Simulation summary

Calculations on Sr3ZnN [Pm-3m, #221] with r²SCAN+rVV10 yield a unit cell volume of 142.0 Å³, a number of formula units Z of 1 and a volume per atom of 28.40 Å³.